First-principles data

[HSE06] alpha-quartz SiO2, C atom occupying an O lattice site complexed with an interstitial Na atom (remark: C_O–Na_i(+3) may not be converged; the host may rearrange around C_O–Na_i(+3); shallow levels aren't counted): highest stable charge = 3 e
[r2SCAN] Ga5 Pd2 Y1 (space group Immm, no. 71): reflectance (450 nm) = 63 %, reflectance (550 nm) = 63 %, reflectance (633 nm) = 61 %, reflectance (650 nm) = 61 %
[r2SCAN] quartz-type BAsO4 (space group P3121, no. 152): mean on site force constant (B) = 450 N/m, mean on site force constant (As) = 818 N/m, mean on site force constant (O) = 364 N/m
[r2SCAN] Ti2MnIr2AgAl2 (space group P-4m2): absorption of a small sphere in water (400 to 700 nm) = 9.0 μm²/μm³, absorption of a small sphere in water (700 to 1350 nm) = 4.1 μm²/μm³